DFT results

r2SCAN gives SrZnAsF (P4/nmm) a unit cell volume (8 atoms) of 153.3 Å³. SevenNet-l3i5 (machine-learned potential) predicts that Pb2Mg2SSe3 (P4mm) has a unit-cell volume (8 atoms) of 201.7 Å³. MACE-MPA-0 (machine-learned potential) predicts that ZnTe (zinc telluride) (F-43m, no. 216) has a cell volume V (Z = 4) of 238.9 Å³. r²SCAN+rVV10 predicts that ZrP2O7 (zirconium(IV) pyrophosphate) (Pnnm, no. 58) has a unit-cell volume of 312.5 Å³ and a number of atoms in the cell of 20. HSEsol+SOC predicts that CaIn4Bi2 (C2/m, no. 12) has a volume of the unit cell (Z = 2) of 384.6 Å³ and a volume per atom of 27.47 Å³. r²SCAN+D4 gives Fr5HBr4 (I4/m, no. 87) a unit cell volume of 968.6 Å³ and a number of atoms in the cell of 20. PBEsol predicts that HfTa2Nb2N5 (I4/mmm, no. 139) has a unit cell volume (Z = 2) of 214.1 Å³. r2SCAN predicts that Sr(BH4)2 (strontium tetrahydroborate) (Pbcn, no. 60) has a unit-cell volume of 446.2 Å³ and a number of formula units Z of 4.